Computed values

Sr6SnO8 (Fm-3m, No. 225) | Boltzmann equation in the hybrid HSE06 | relative coherence contribution to the lattice thermal conductivity at 300 K (BTE, HSE06): 6.92 % | κL anisotropy (max/min) at 300 K from the HSE06 phonon BTE: 1.00 | lattice thermal conductivity along the least conductive direction at 300 K (BTE, HSE06): 5.04 W/mK | average frequency-normalised phonon broadening at 300 K at the HSE06 level: 2.8 % | directionally averaged HSE06 κL at 300 K: 5.04 W/mK
Sn2GeSi (I-42d, No. 122) | Boltzmann equation in the hybrid HSE06 | relative coherence contribution to the lattice thermal conductivity at 300 K (BTE, HSE06): 0.37 % | κL anisotropy (max/min) at 300 K from the HSE06 phonon BTE: 1.05 | lattice thermal conductivity along the least conductive direction at 300 K (BTE, HSE06): 59.80 W/mK | HSE06-BTE average phonon linewidth normalized by frequency at 300 K: 0.36 % | directionally averaged HSE06 κL at 300 K: 61.89 W/mK
Ca3BN3 (P4/mmm, No. 123) | Boltzmann equation in the hybrid HSE06 | relative coherence contribution to the lattice thermal conductivity at 300 K (BTE, HSE06): 2.55 % | κL anisotropy (max/min) at 300 K from the HSE06 phonon BTE: 2.86 | lattice thermal conductivity along the least conductive direction at 300 K (BTE, HSE06): 4.16 W/mK | HSE06-BTE average phonon linewidth normalized by frequency at 300 K: 1.83 % | directionally averaged HSE06 κL at 300 K: 9.31 W/mK
CaHf6TiCo6PtSb7As (R3m) | Boltzmann equation in the hybrid HSE06 | relative coherence contribution to the lattice thermal conductivity at 300 K (BTE, HSE06): 3.84 % | average frequency-normalised phonon broadening at 300 K at the HSE06 level: 0.6 %
Mg2NiTa2O8 (C2/c, No. 15) | Boltzmann equation in the hybrid HSE06 | relative coherence contribution to the lattice thermal conductivity at 300 K (BTE, HSE06): 11.00 % | average frequency-normalised phonon broadening at 300 K at the HSE06 level: 1.8 %
Al2GeTe (I-42d, No. 122) | Boltzmann equation in the hybrid HSE06 | relative coherence contribution to the lattice thermal conductivity at 300 K (BTE, HSE06): 0.63 % | κL anisotropy (max/min) at 300 K from the HSE06 phonon BTE: 1.08 | lattice thermal conductivity along the least conductive direction at 300 K (BTE, HSE06): 21.37 W/mK | HSE06-BTE average phonon linewidth normalized by frequency at 300 K: 0.74 % | directionally averaged HSE06 κL at 300 K: 22.47 W/mK